When Al2Li2SSe3 [C2, no. 5] is calculated with r²SCAN (remark: without LO-TO splitting), the highest zone-center phonon is 416 cm⁻¹.
We ran a calculation of effective masses (r²SCAN on HSE06's structure, without spin-orbit coupling) on Bi2O9Si3 [P63/m, no. 176] and found that its density-of-states mass of the electrons is 0.98 mₑ, its density-of-states mass of the holes is 2.47 mₑ, its mean hole mass is 2.38 mₑ, its electrons' least distance to the next band, among the states near their edge is 0.83 eV, its electron mass in the lightest direction is 0.49 mₑ and its electron mass in the heaviest direction is 1.46 mₑ.
When NaNb2O4 [Imm2, no. 44] is calculated with r²SCAN (remark: the magnetic order is undecided), the largest atomic moment is 0.06 μB, the magnetisation is 0.04 T and the size of the spin polarisation at Fermi level is 71 %.
When Al19Ga3In2Sb24 [P31m, no. 157] (two dopants in close proximity) is calculated with HSE06, the calculated widest gap near the Fermi level is 1.028 eV, the calculated gap between filled and empty levels is 1.028 eV and the interaction energy of the pair (negative for attraction) is 0.073 eV.
When L12 trinickel aluminide (T = 600 K) is calculated with r²SCAN (remark: metallic, and in good metals electrons carry most of the heat; the lattice part leaves out scattering by electrons, so may be too high), the lattice thermal conductivity is 9.5 W/(m K), the isotopically pure lattice thermal conductivity is 9.7 W/(m K), the lattice thermal conductivity in 100 nm grains is 7.8 W/(m K), the lattice thermal diffusivity is 2.6 mm²/s, the isochoric heat capacity is 3.68 MJ/(m³ K) and the heat capacity weighted anharmonic linewidth percent of frequency is 2.2.
When AgAlZr [Pnma, no. 62] is calculated with r²SCAN, the width of hyperbolic range is 0.00 eV and the mean interband ε2 from 800 to 2500 nm is 45.
We ran r²SCAN+rVV10 with HSE06 band edges on hexagonal MoN(11-20)/α-SnWO4(010) (remark: this method failed a lab check: a barrier's change between two metals on one substrate) and found that its electron barrier is -0.03 eV and its hole barrier is 1.81 eV.
When H_i in B14CaMg [Imma, no. 74] is calculated with DD-RSH-CAM, the transition level above valence band (+1/0) is 1.78 eV and the transition level below conduction band (+1/0) is 0.03 eV.
We ran LDA on the (010) surface of K2PbSn2Se4 [C2/m] (4.2 Å film) (remark: doubtful: it includes the strain energy of another functional's geometry) and found that its surface energy is 0.35 J/m².
We ran r²SCAN on Ge4PdRh3 [Pm, no. 6] and found that its interband ε2 (0.5 eV) is 15, its interband ε2 (0.75 eV) is 14, its interband ε2 (1 eV) is 14, its interband ε2 (1.25 eV) is 15, its interband ε2 (1.5 eV) is 19 and its interband ε2 (2 eV) is 21.
We ran GW (G₀W₀@HSE06) on O6SeTe [R-3, no. 148] and found that its calculated band gap is 3.27 eV.
When Y3Ru3Al [Cmcm] is calculated with r²SCAN, the calculated band gap is 0.00 eV.
We ran r²SCAN on Si substituting for V (12-fold site) in V5Se4 [I4/m] (6.67% Si) and found that its lattice constant a is 9.400 Å, its lattice constant c is 3.439 Å, its mean distance from the doped site to its 12 nearest neighbours is 2.618 Å and its change in volume per atom is 5.955 %.
We ran r²SCAN on platinum substitution for nickel at the NiSi(001)/Si(001) interface (1.12×10¹⁴ cm⁻²) (remark: the contact is strongly strained; an idealized interface; this method failed its lab check) and found that its segregation energy (from the interior of NiSi) is -0.27 eV.
When Au2InSb [Cm, no. 8] is calculated with SevenNet-l3i5 (machine-learned potential), the volume is 24.0 Å³ per atom.
When AsSi3Ti2 [I-4m2, no. 119] is calculated with r²SCAN, the density is 4.72 g/cm³, the energy above competing phases is 69 meV/atom, the cohesive energy is 4.93 eV/atom and the states at Fermi level is 0.25 per eV per atom.